dysprosium(III) hydride (P-3c1) by r²SCAN+SOC (remark: The undoped crystal's own electrons and holes change the coefficient by 10 μV/K or more up to 10¹⁹ per cm³ at 300 K, up to 10¹⁹ at 600 K and up to 10²⁰ at 900 K, and the second set's often at heavier doping and lower temperature too. Those values hang on the gap, and on giving electrons and holes the same relaxation time. r2SCAN can close a real gap. In the DFT code and without spin-orbit coupling, HSE06 gives these bands a gap of 0.22 eV) => undoped conductivity over relaxation time (300 K) 1.3 ×10¹⁸ per Ω m s, undoped conductivity over relaxation time (600 K) 2.7 ×10¹⁸ per Ω m s, undoped conductivity over relaxation time (900 K) 4.4 ×10¹⁸ per Ω m s